Simulation summary

rhombohedral Nd4Si3S12 (R3c) by r²SCAN -> isochoric heat capacity (50 K) 110 J/(mol K), isochoric heat capacity (100 K) 238 J/(mol K), isochoric heat capacity (200 K) 363 J/(mol K), isochoric heat capacity (298 K) 414 J/(mol K), isochoric heat capacity (600 K) 456 J/(mol K), isochoric heat capacity (1000 K) 467 J/(mol K)
tetragonal Ta8Co (I4/mmm), -2% biaxial strain in the (001) plane by PBEsol+DMFT -> electronic heat capacity coefficient γ 17.190 mJ/(mol K²)